Computed values

compound	symmetry	case	functional	isomer shift against α-iron (Fe) [mm/s]	quadrupole splitting (Fe) [mm/s]	field gradient Vzz (Fe) [×10²¹ V/m²]	field gradient's asymmetry (Fe)
La6FeRh2	P21/c	57Fe Mössbauer parameters	DFT (r2SCAN)	-0.67	-0.63	-3.67	0.41